{"formula": "CaAuSn", "sg": "Pnma", "xc": "DFT (r2SCAN)", "interband ε2 (3 eV)": 13, "interband ε2 (5 eV)": 5.6}
{"formula": "MgRbCsGeTe4", "sg": "#82", "xc": "r²SCAN+rVV10", "formation energy [eV per atom]": -0.83}
{"formula": "LaMnN2", "sg": "Pmmn", "xc": "hybrid DFT (HSE06)", "computed band gap [eV]": 1.15}
{"formula": "AgYBaTeSe2", "sg": "#63", "xc": "r²SCAN+rVV10", "energy above hull [meV/atom]": 68, "cohesive energy [eV/atom]": 4.61, "density [g/cm³]": 5.88, "formation energy with spin-orbit coupling [eV/atom]": -1.666}
{"formula": "TcCePH", "sg": "#129", "xc": "DFT (r2SCAN)", "unscreened plasma energy of free electrons [eV]": 2.42, "least unscreened plasma energy over polarisations [eV]": 1.59, "lowest plasmon [eV]": 16.96, "sunlight absorbed by an opaque piece [%]": 51, "daylight through a 10 nm film [%]": 32, "width of hyperbolic range [eV]": 0.00}
{"formula": "RhCoTi2", "sg": "#123", "xc": "DFT (r2SCAN)", "wavelength (dip in reflectance) [nm]": 720, "reflectance (dip in reflectance) [%]": 45}
{"formula": "NaScCr2O8·2H2O", "sg": "#15", "xc": "DFT (r2SCAN)", "energy above hull [meV/atom]": 0.0, "cohesive energy [eV/atom]": 4.67, "density [g/cm³]": 2.78}
{"formula": "BiDyBa2O6", "sg": "#225", "case": "hole-type charge carriers", "xc": "r²SCAN+SOC", "Seebeck coefficient at 600 K (doping 1e+18 per cm³) [μV/K]": 820, "Seebeck coefficient at 600 K (doping 1e+19 per cm³) [μV/K]": 622, "Seebeck coefficient at 600 K (doping 1e+20 per cm³) [μV/K]": 424, "Seebeck coefficient at 600 K (doping 1e+21 per cm³) [μV/K]": 228}
{"formula": "Cu5Pt27 (1 0 1) surface", "sg": "#123", "xc": "DFT (r2SCAN)", "surface energy [J/m²]": 1.89}
{"formula": "Cs2Al2O9As2", "sg": "#2", "xc": "hybrid DFT (HSE06)", "computed band gap [eV]": 5.93}
{"formula": "Nb3N2", "sg": "#167", "xc": "DFT (r2SCAN)", "shear modulus [GPa]": 130, "Young's modulus [GPa]": 338, "Poisson ratio": 0.30, "density [g/cm³]": 8.20, "hydrostatic bulk modulus [GPa]": 287, "universal anisotropy index": 0.17}
{"formula": "SrPtRuO6", "sg": "P312", "xc": "DFT (r2SCAN)", "wavelength (dip in reflectance) [nm]": 620, "reflectance (dip in reflectance) [%]": 9}